DFT results

r2SCAN predicts that recoil-free γ-ray resonance absorption by tin-119 in Sn4CuIr2 [R-3m, rhombohedral] has a mean isomer shift δ with respect to CaSnO3 or SnO2 of 1.78 mm/s. r2SCAN+rVV10 gives recoil-free γ-ray resonance absorption by tin-119 in Sn3PSe2 [I4/mmm, tetragonal] a mean isomer shift δ with respect to CaSnO3 or SnO2 of 3.22 mm/s. r2SCAN predicts that recoil-free γ-ray resonance absorption by tin-119 in Sn3Ba2Sb [Fmmm, orthorhombic] has a mean isomer shift δ with respect to CaSnO3 or SnO2 of 2.43 mm/s. r2SCAN predicts that recoil-free γ-ray resonance absorption by tin-119 in Sn4PtPd3Ba2 [P-4m2, tetragonal] has a mean isomer shift δ with respect to CaSnO3 or SnO2 of 1.93 mm/s. r2SCAN predicts that recoil-free γ-ray resonance absorption by tin-119 in Sn5Mg4 [I4/mmm, tetragonal] has a mean isomer shift δ with respect to CaSnO3 or SnO2 of 2.64 mm/s. r2SCAN+rVV10 gives the 119Sn Mössbauer spectrum of Tl2Sn3Se6 [C2/m] a mean isomer shift δ with respect to CaSnO3 or SnO2 of 2.31 mm/s. r2SCAN gives the 119Sn Mössbauer spectrum of Y2Ni3AuSn4 [P-4m2] a mean isomer shift δ with respect to CaSnO3 or SnO2 of 1.62 mm/s. r2SCAN gives recoil-free γ-ray resonance absorption by tin-119 in SnNi2Ho6 [Immm, orthorhombic] a mean isomer shift δ with respect to CaSnO3 or SnO2 of 1.79 mm/s. r2SCAN gives recoil-free γ-ray resonance absorption by tin-119 in Sn4AuCu3La2 [P-4m2, tetragonal] a mean isomer shift δ with respect to CaSnO3 or SnO2 of 1.83 mm/s. r2SCAN gives recoil-free γ-ray resonance absorption by tin-119 in Sn3AlCa4 [Pmm2, orthorhombic] a mean isomer shift δ with respect to CaSnO3 or SnO2 of 1.93 mm/s. r2SCAN predicts that recoil-free γ-ray resonance absorption by tin-119 in Sn4NiY2 [Amm2, orthorhombic] has a mean isomer shift δ with respect to CaSnO3 or SnO2 of 1.97 mm/s. r2SCAN gives recoil-free γ-ray resonance absorption by tin-119 in Sn4Co2Sc3 [C2/m, monoclinic] a mean isomer shift δ with respect to CaSnO3 or SnO2 of 1.81 mm/s. r2SCAN gives recoil-free γ-ray resonance absorption by tin-119 in Sn4Ir6La [P-6m2, hexagonal] a mean isomer shift δ with respect to CaSnO3 or SnO2 of 1.37 mm/s.